First-principles data

| crystal | method | result |
|---|---|---|
| tetragonal MnIr (112)/antifluorite Ir2P (110) junction | r2SCAN+rVV10 | ideal work of separation 4.34 J m-2; shortest interfacial contact distance 2.18 Å; Φ(MnIr) − Φ(Ir2P) -0.84 eV |
| I4/mmm In(001) on Fd-3m LaRu2(100), fit 2 | r2SCAN+rVV10 | ideal work of separation 2.57 J m-2; shortest interfacial contact distance 2.69 Å; Φ(In) − Φ(LaRu2) 0.337 eV |